r²SCAN+rVV10 predicts that C12H16N2O4 in P-1 has an energy of formation of -0.24 eV/atom.

DFT (r2SCAN) gives CaPt5Sn2 in Immm, #71 a states at the Fermi level per eV per atom of its element (Ca 3d) of 0.26, a states at the Fermi level per eV per atom of its element (Pt 5d) of 0.28, a states at the Fermi level per eV per atom of its element (Sn 5s) of 0.053 and a states at the Fermi level per eV per atom of its element (Sn 5p) of 0.33.

r²SCAN+rVV10 predicts that C4H6O2Te2 in P-1, #2 has a volume of 12.9 Å³/atom.

DFT (r2SCAN) gives Mn5Ga2Al in I4/mmm, #139 a resistivity times mean free path along worst axis of 24.6 ×10⁻¹⁶ Ω m².

r²SCAN+rVV10 shifted to the HSE06 gap gives Tl2GaBr3 in Immm, #71 a refractive index at 589 nm (along a) of 2.47, a refractive index at 589 nm (along b) of 2.46 and a refractive index at 589 nm (along c) of 2.48.

r²SCAN+U gives NaCrO2 in P6_3/mmc, #194 a density of 4.34 g/cm³ and an energy above competing phases of 15 meV/atom.

revTPSS predicts that CdSiN2 in R-3m, #166 has a theoretical band gap of 0.00 eV.

DFT (r2SCAN) predicts that Hf2TaRu5B2 in P4/mbm has a states at Fermi level with spin-orbit coupling of 0.29 per eV per atom and a cohesive energy with spin-orbit coupling of 7.00 eV/atom.

a learned potential, on a structure that the potential relaxed and DFT didn't predicts that PdPtZnSi in Cmcm, #63 has a volume by a learned potential, on a structure that it relaxed and DFT didn't of 15.03 Å³ per atom, a formation energy by a learned potential, on a structure that it relaxed and DFT didn't of -0.454 eV per atom and an energy above rivals by a learned potential, on a structure that it relaxed and DFT didn't of 200 meV per atom.

SCAN gives Mg2ZrPbO6 in R3, #146 (remark: doubtful) a hole mass (harmonic mean over directions) of 2.076 m_e.

DFT (r2SCAN) predicts that the (001) face of Zr2CoCuSn2 in P-4m2, #115 (slab: large) has an adsorption energy of CO by r2SCAN of -1.581 eV.

AM05 predicts that CsHgTlCl6 in P312, #149 has a mean electron mass of 0.89 m_e.

DFT (r2SCAN) gives the (100) face of Zr4CoP in P4/mcc, #124 (Zr-terminated, with Zr and Co beneath) a work function of 3.48 eV.

DFT (r2SCAN) predicts that BaAu2Zn2 in P4/nmm, #129 has a width of hyperbolic range of 0.00 eV and a mean interband ε2 from 800 to 2500 nm of 35.

r²SCAN+rVV10 with HSE06 band edges predicts that H_i in MgZnSe2 in Pmn2_1, #31 (in the growth that favours it most) has a formation energy with Fermi level at valence band top (charge +1) of 0.50 eV and a formation energy with Fermi level at valence band top (charge -1) of 3.77 eV.

DFT (r2SCAN) gives EuHAsO4 in P2/c, #13 a magnetisation of 0.94 T and a spin polarisation at Fermi level of 91 %.